First-principles data

According to DFT (r2SCAN), ordered YGa1.5Al1.5 [R-3m] has an interband imaginary permittivity ε″ at 3 eV of 16 and an interband imaginary permittivity ε″ at 5 eV of 7.5.

According to PET-OMAD-S (machine-learned potential), LuMoO4Br [P-1] (-0.8% uniaxial strain along [001]) has a wavenumber of the lowest-lying optical phonon at the Brillouin zone centre (negative if imaginary) of 50.98 cm⁻¹.

At the DFT (r2SCAN) level, AlTi4Se4S4 [F-43m] shows an electron band mass of 1.80 mₑ.

According to DFT (r2SCAN), MoMnCo2 [Fm-3m] has an E_form of -0.1 eV per atom.